Simulation summary

[r2SCAN+rVV10] CuIn2AsSe2 (space group #119): density = 5.71 g/cm³, E_compound − E_competing phases = 9 meV/atom, cohesive energy per atom = 3.45 eV/atom
[r2SCAN] Ti4IrBi2 (space group I4/mcm): density = 9.26 g/cm³
[r2SCAN] Cd2SnPbSb4 (space group #82): density = 6.016 g/cm³, mean nearest-neighbor separation = 2.840 angstrom, unit cell dimension a = 6.602 angstrom, lattice parameter c = 13.14 angstrom, Sn–neighbour distance averaged over the 4 closest atoms = 2.839 angstrom, Pb–neighbour distance averaged over the 4 closest atoms = 2.924 angstrom
[r2SCAN+rVV10] glassy germanium-arsenic-antimony-tellurium (20 at.% Ge, 30 at.% As, 20 at.% Sb and 30 at.% Te) (remark: a learned potential made the glass): density = 5.42 g/cm³
[r2SCAN] SrCaP2 (space group #189): density = 3.00 g/cm³, E_compound − E_competing phases = -4 meV/atom, cohesive energy per atom = 3.94 eV/atom
[r2SCAN+rVV10] MgSnF4 (space group #5): density = 4.42 g/cm³, E_compound − E_competing phases = 45 meV/atom, cohesive energy per atom = 4.59 eV/atom
[r2SCAN+rVV10] glassy Sb–Te (59 at.% Sb and 41 at.% Te) (remark: a learned potential made the glass): density = 5.99 g/cm³
[r2SCAN+rVV10] glassy Ge–Se–S (26 at.% Ge, 57 at.% Se and 17 at.% S) (remark: a learned potential made the glass): density = 3.85 g/cm³